Calculations on LaAuAl5 (space group P4/mmm) with DFT (r2SCAN) yield a plasma frequency of 5.01 eV, a rms Fermi velocity of 8.47 ×10⁵ m/s, a resistivity times mean free path of 17.4 ×10⁻¹⁶ Ω m², a lowest plasma frequency of 3.38 eV, a highest plasma frequency of 5.66 eV and a resistivity times mean free path along best axis of 14.0 ×10⁻¹⁶ Ω m².

With DFT (r2SCAN), we obtain for the (001) facet of Y<sub>2</sub>SiSe (space group No. 141) a surface energy of 0.75 J/m2.

With DFT (PBEsol), we obtain for ordered LiGaS<sub>1.5</sub>Se<sub>0.5</sub> (space group No. 5) a hole mass (harmonic mean over directions) of 0.551 m_e, a shear modulus (Hill average) of 20.47 GPa, a Young's modulus (Hill average) of 53.26 GPa, a Poisson's ratio (Hill average) of 0.301 and a longitudinal speed of sound in a polycrystal of 4.648 km/s.

With DFT (r2SCAN), we obtain for ScMnFeB<sub>2</sub> (space group No. 119) a field gradient Vzz (Sc) of -3.24 ×10²¹ V/m², a field gradient's asymmetry (Sc) of 0.00, a quadrupole coupling size (Sc) of 17.2 MHz, a highest NQR line (Sc) of 3.69 MHz, a field gradient Vzz (Mn) of 1.85 ×10²¹ V/m² and a field gradient's asymmetry (Mn) of 0.00.

With DFT (r2SCAN), we obtain for Y<sub>6</sub>IrCu<sub>2</sub> (space group No. 71) an electrons outside the atoms per formula unit of 0.35.

With r²SCAN+rVV10, we obtain for monolayer ZrSe2 on 1T-TaS2 a unrelaxed work of separation of 0.275 J/m², a spacing of 3.258 Å and a work function of the contact of 5.179 eV.

With DFT (r2SCAN), we obtain for GeSiCSn (space group No. 24) (+1% uniaxial strain along [010]) a volume of 18.0 Å³/atom.

With r²SCAN+U, we obtain for monoclinic FeAsO<sub>4</sub> (space group No. 14) (at 300 K) a median free path (heat carriers) of 29 nm, a median speed (heat carriers) of 2.8 km/s and a median lifetime (heat carriers) of 9.3 ps.